Crystal	Symmetry	Method	Remark	Result
Lu₂B₄O₉	P1̄, no. 2	r2SCAN+rVV10	-	cell volume V 263.7 Å³; number of atoms in the cell 30
VNi₅	C2/m, no. 12	MEAM (force field)	-	cell volume V (12 atoms) 140.0 Å³; volume per atom 11.67 Å³
SeS₂	Pa3̄, no. 205	rev-vdW-DF2	-	cell volume V (12 atoms) 240.3 Å³
L12 FeCu₃	-	LDA	not the ground state	cell volume V (4 atoms) 44.35 Å³; volume per atom 11.09 Å³
BaMgPtGe2	I-4m2	PET-OMat-S (machine-learned potential)	-	cell volume V 226.4 Å³; number of atoms in the cell 10; volume per atom 22.64 Å³
ZrP2S6	P42/m	r2SCAN	-	cell volume V 441.2 Å³; number of formula units Z 2; volume per atom 24.51 Å³
GaAlBAs₃	P3m1, no. 156	PET-OMat-S (machine-learned potential)	-	cell volume V 122.3 Å³; number of formula units Z 1; volume per atom 20.39 Å³
Ba₂SiSSe₃	P2₁/m, no. 11	r2SCAN	-	cell volume V (14 atoms) 422.5 Å³
Hf₈Mo	I4/mmm, no. 139	GAM	-	cell volume V 394.1 Å³; number of formula units Z 2; volume per atom 21.89 Å³
KH2I	P21/m	r2SCAN+D3(BJ)	doubtful	cell volume V 224.0 Å³; number of atoms in the cell 8
Pb2SSe	P4/nmm	PET-OMat-S (machine-learned potential)	-	cell volume V 228.7 Å³; number of atoms in the cell 8
NaAuC₂N₂	R3̄, no. 148	SevenNet-l3i5 (machine-learned potential)	-	cell volume V (hexagonal axes, Z = 9) 987.7 Å³
SnGeO₄	Cmmm, no. 65	PBEsol+D3(BJ)	-	cell volume V (12 atoms) 131.3 Å³; volume per atom 10.94 Å³
ScSbO₄	Cmmm, no. 65	PBE	-	cell volume V (12 atoms) 147.2 Å³
Pu₂SOBr₂	P4̄m2, no. 115	HSE06	-	cell volume V (Z = 1) 145.9 Å³
BaAsF	Cmcm, no. 63	vdW-DF3-opt2	-	cell volume V (12 atoms) 287.9 Å³
YInSnBr₆	P312, no. 149	r2SCAN+rVV10	-	cell volume V (Z = 1) 324.9 Å³; volume per atom 36.10 Å³
MnFe₂Ge	I4/mmm, no. 139	PET-OMat-S (machine-learned potential)	-	cell volume V 91.64 Å³; number of formula units Z 2
VZnCd2Sn3	C2/m	SevenNet-l3i5 (machine-learned potential)	not the ground state; doubtful: it relaxed to a cell whose proportions differ from the given one's by over 8%	cell volume V 325.2 Å³; number of atoms in the cell 14; volume per atom 23.23 Å³
ZrS₂	R3̄m, no. 166	HSE06+D3(BJ)	-	cell volume V (hexagonal axes, Z = 3) 196.8 Å³
BaPdF4	I4/mcm	PET-OMat-S (machine-learned potential)	-	cell volume V (Z = 4) 434.8 Å³; volume per atom 18.12 Å³
WMo₂S₆	Cm, no. 8	MACE-MPA-0+D3(BJ) (machine-learned potential)	-	cell volume V 316.8 Å³; number of atoms in the cell 18
chalcopyrite CuAlS₂	-	PET-OMAD-S+D3(BJ) (machine-learned potential)	-	cell volume V 280.6 Å³; number of atoms in the cell 16
Pb₃ZrO₅	I4/mcm, no. 140	LDA	-	cell volume V 556.5 Å³; number of atoms in the cell 36
SiSn	R3̄m, no. 166	PBE	-	cell volume V (hexagonal axes, 12 atoms) 333.5 Å³
Ba3Cd2As4	C2/m	r2SCAN+rVV10	-	cell volume V (18 atoms) 530.3 Å³
MgMo₂B₂	P4/mbm, no. 127	r2SCAN	-	cell volume V 113.3 Å³; number of formula units Z 2
RhTe2	Pa-3	r2SCAN	-	cell volume V 274.6 Å³; number of atoms in the cell 12
Pd₈Ag₂Bi	C2/m, no. 12	r2SCAN	-	cell volume V 353.5 Å³; number of formula units Z 2
InGaAl₂N₄	Aem2, no. 39	PBEsol	-	cell volume V 377.6 Å³; number of formula units Z 4
Ir7Pb	Fm-3m	r2SCAN	-	cell volume V 486.3 Å³; number of formula units Z 4; volume per atom 15.20 Å³
Sc₂ZrPd₂Pt	Immm, no. 71	BEEF-vdW	-	cell volume V 231.2 Å³; number of atoms in the cell 12